First-principles data

formula  space group  method  remark  result
Ga<sub>4</sub>Ti<sub>5</sub>O<sub>16</sub>  #12  DFT-r2SCAN  -  unit cell volume (50 atoms) 538.5 Å³; volume per atom 10.77 Å³
MgNiIn<sub>3</sub>  #11  DFT-r2SCAN  -  cell volume (Z = 2) 208.2 Å³; volume per atom 20.82 Å³
VO<sub>2</sub>F  #36  r2SCAN+U  -  unit cell volume (32 atoms) 428.5 Å³
Cs<sub>2</sub>LiGaH<sub>6</sub>  #164  DFT-PBE  -  cell volume (10 atoms) 167.0 Å³
Hf<sub>2</sub>Si  #140  DFT-r2SCAN  -  unit-cell volume (Z = 4) 222.4 Å³
TaNb3AsBi3  Pmm2  DFT-PBEsol  -  unit cell volume 169.0 Å³; number of formula units Z 1; volume per atom 21.13 Å³
SnSi<sub>7</sub>  #35  DFT-r2SCAN  -  conventional cell volume 366.4 Å³; number of atoms in the cell 16
ThPd<sub>2</sub>Si<sub>2</sub>  #139  DFT-r2SCAN  -  unit cell volume (Z = 2) 178.5 Å³; volume per atom 17.85 Å³
BaI<sub>2</sub>  #164  PBE+D3(BJ)  -  volume of the unit cell 150.4 Å³; number of formula units Z 1
SrAc2S2H4  I4/mmm  r2SCAN+D3(BJ)-ATM  -  volume of the unit cell (18 atoms) 338.2 Å³
Y<sub>4</sub>SeS<sub>3</sub>  #221  PET-OMAD-S (machine-learned potential)  -  unit cell volume 168.2 Å³; number of atoms in the cell 8; volume per atom 21.02 Å³
Mn<sub>6</sub>Fe<sub>6</sub>CoNi<sub>2</sub>  #8  DFT-r2SCAN  doubtful: the cell isn't fully relaxed  conventional cell volume (Z = 2) 378.9 Å³
MgGeZn2O4  Pmm2  r2SCAN+rVV10  -  unit cell volume 105.1 Å³; number of atoms in the cell 8
MoGe  #63  revTPSS  -  unit cell volume 119.7 Å³; number of formula units Z 4
alpha-Bi<sub>2</sub>SeO<sub>5</sub>  -  r2SCAN+D3(BJ)  -  volume of the unit cell 1011 Å³; number of atoms in the cell 64
Y<sub>2</sub>RuFe<sub>3</sub>  #194  DFT-r2SCAN  doubtful  volume of the unit cell (Z = 2) 205.6 Å³
Cs3Na3As2  P3m1  DFT-r2SCAN  -  unit cell volume 311.1 Å³; number of formula units Z 1
MgCd<sub>2</sub>SSe<sub>2</sub>  #71  PET-OMat-S (machine-learned potential)  -  unit cell volume 263.1 Å³; number of atoms in the cell 12
CuBiOTe  #129  DFT-r2SCAN  -  cell volume (Z = 2) 156.3 Å³
Si3Ge7  R3m  DFT (LDA)  -  unit cell volume (hexagonal axes) 632.7 Å³; number of formula units Z 3
CdHg<sub>4</sub>Te<sub>5</sub>  #44  DFT-r2SCAN  -  cell volume V 709.1 Å³; number of formula units Z 2; volume per atom 35.46 Å³
Ba<sub>2</sub>PbUO<sub>6</sub>  #225  DFT-PBEsol  -  volume of the unit cell (40 atoms) 707.0 Å³
LaAu<sub>4</sub>In  #216  DFT-PBEsol  -  unit-cell volume (24 atoms) 494.2 Å³
TaNb3As2P2  Cm  r2SCAN+rVV10  -  cell volume 267.9 Å³; number of formula units Z 2; volume per atom 16.74 Å³
Y<sub>3</sub>MgAl<sub>2</sub>  #123  DFT-r2SCAN  -  unit cell volume 148.1 Å³; number of formula units Z 1
Sn<sub>3</sub>S<sub>2</sub>Se<sub>4</sub>  #164  DFT (LDA)  -  cell volume V (Z = 1) 214.6 Å³; volume per atom 23.84 Å³
Y<sub>2</sub>Ga  #139  SCAN  -  unit cell volume 157.9 Å³; number of atoms in the cell 6
LuYMgSnO6  P21  DFT-r2SCAN  -  volume of the unit cell (Z = 2) 235.4 Å³
ScNi  R-3m  DFT (LDA)  -  cell volume (hexagonal axes) 87.69 Å³; number of atoms in the cell 6
GaAl4P5  R3m  PET-OMAD-S+D3(BJ) (machine-learned potential)  -  conventional cell volume (hexagonal axes) 596.5 Å³; number of atoms in the cell 30
NiRhCu<sub>8</sub>  #10  AM05  -  volume of the unit cell (Z = 1) 114.7 Å³; volume per atom 11.47 Å³
Ta<sub>3</sub>Re<sub>2</sub>  #139  revTPSS  -  unit cell volume (10 atoms) 162.4 Å³